DFT results

With r²SCAN, we obtain for SrPtGe (space group P-6m2, hexagonal) a unit-cell volume (3 atoms) of 72.36 Å³.
Calculations on Au4BP (space group P4/mmm, tetragonal) with LDA yield a unit-cell volume (Z = 1) of 96.23 Å³ and a volume per atom of 16.04 Å³.
Calculations on BeZnPb2N4 (space group I-4, tetragonal) with GGA-PBEsol yield a cell volume V (Z = 2) of 208.9 Å³.
With HSE, we obtain for Fe4CoPd3 (space group P4/mmm, tetragonal) (remark: doubtful: it relaxed to a cell whose proportions differ from the given one's by over 8%) a unit-cell volume (Z = 1) of 110.6 Å³.
With LAK, we obtain for KBiNb2O6 (space group I-42m) a cell volume of 267.0 Å³ and a number of formula units Z of 2.
With r²SCAN, we obtain for TiN a unit cell volume (8 atoms) of 76.24 Å³.
With GGA-PBEsol, we obtain for CuCrSe2 (space group R3m, rhombohedral) a volume of the unit cell (hexagonal axes, 12 atoms) of 220.7 Å³.
With Stillinger-Weber (force field), we obtain for Cd4SeTe3 (space group R3m, rhombohedral) a volume of the conventional unit cell (hexagonal axes) of 776.2 Å³ and a number of atoms in the cell of 24.
Calculations on CoPt3 (space group I4/mmm) with LDA yield a volume of the unit cell of 110.0 Å³, a number of formula units Z of 2 and a volume per atom of 13.75 Å³.
Calculations on MnN (space group I4/mmm, tetragonal) with PET-OMat-S (machine-learned potential) yield a volume of the conventional unit cell (4 atoms) of 33.54 Å³ and a volume per atom of 8.385 Å³.
Calculations on KRbAgAlF6 (space group F-43m, cubic) with PET-MAD-S 1.6 (machine-learned potential) yield a unit cell volume of 596.6 Å³ and a number of formula units Z of 4.
Calculations on Sr2CdAs2 (space group Cmc21, orthorhombic) with r2SCAN+D3(BJ)-ATM yield a conventional cell volume of 570.3 Å³ and a number of atoms in the cell of 20.
With MACE-MPA-0 (machine-learned potential), we obtain for Ta2Co2GeSi (space group Pmc21, orthorhombic) a unit cell volume of 164.0 Å³, a number of formula units Z of 2 and a volume per atom of 13.67 Å³.
With PBEsol+D3(BJ), we obtain for SrSiSO6 (space group P312, trigonal) a cell volume of 98.00 Å³, a number of formula units Z of 1 and a volume per atom of 10.89 Å³.
With PET-OMat-S (machine-learned potential), we obtain for YMg2La (space group Fm-3m, cubic) a cell volume V (16 atoms) of 468.1 Å³.
With GGA-PBEsol, we obtain for Mo4GaS8 (space group F-43m) a cell volume V of 906.6 Å³, a number of formula units Z of 4 and a volume per atom of 17.43 Å³.
Calculations on matlockite-type BaFI (space group P4/nmm) with PET-OMAD-S (machine-learned potential) yield a unit-cell volume (Z = 2) of 167.9 Å³ and a volume per atom of 27.99 Å³.
Calculations on Bi2ScAlO6 (space group P4/mmm) with MACE-MPA-0 (machine-learned potential) yield a cell volume V of 122.8 Å³ and a number of formula units Z of 1.
With optB86b-vdW, we obtain for BaTeO3 (space group R3c, rhombohedral) a volume of the unit cell (hexagonal axes) of 517.8 Å³ and a number of atoms in the cell of 30.
With r2SCAN+rVV10, we obtain for NiMn2Te4 (space group P21/c, monoclinic) a unit-cell volume (Z = 2) of 396.2 Å³.
With LDA, we obtain for ZnSnO2 (space group P4mm, tetragonal) a cell volume V of 64.47 Å³, a number of atoms in the cell of 4 and a volume per atom of 16.12 Å³.
With GGA-PBEsol, we obtain for CuSnZn2O4 (space group P2/m, monoclinic) a cell volume V (Z = 1) of 102.7 Å³.
With PET-OMat-S+D3(BJ) (machine-learned potential), we obtain for YAgTe2 (space group P-3m1, trigonal) a unit-cell volume (Z = 1) of 110.0 Å³ and a volume per atom of 27.50 Å³.
Calculations on RbAsP2O8 (space group P-3, trigonal) with r²SCAN yield a volume of the conventional unit cell (Z = 1) of 164.2 Å³.
Calculations on W3S5Te (space group Cm, monoclinic) with GFN1-xTB (tight binding) (remark: doubtful: it relaxed to a cell whose proportions differ from the given one's by over 8%) yield a volume of the conventional unit cell of 315.0 Å³, a number of atoms in the cell of 18 and a volume per atom of 17.50 Å³.
With GGA-PBEsol, we obtain for CrNiB8 (space group C2/m, monoclinic) a volume of the conventional unit cell of 149.6 Å³ and a number of atoms in the cell of 20.
With r²SCAN, we obtain for Li2Cd5O5 (space group P3m1) a cell volume of 155.0 Å³ and a number of atoms in the cell of 12.
Calculations on rocksalt SrTe with GGA-PBEsol yield a unit cell volume (8 atoms) of 289.0 Å³.
Calculations on CsLiHgSe2 (space group I-4m2, tetragonal) with r2SCAN+rVV10 yield a unit cell volume of 279.1 Å³, a number of formula units Z of 2 and a volume per atom of 27.91 Å³.
Calculations on CdTi2Se4 (space group C2/m, monoclinic) with r²SCAN yield a conventional cell volume (14 atoms) of 315.1 Å³.
With LDA+SOC, we obtain for Fr2NaTlF6 (space group Fm-3m, cubic) a volume of the conventional unit cell of 696.8 Å³ and a number of atoms in the cell of 40.
With r²SCAN, we obtain for TiMoSb (space group I4/mmm, tetragonal) a unit cell volume (12 atoms) of 227.6 Å³.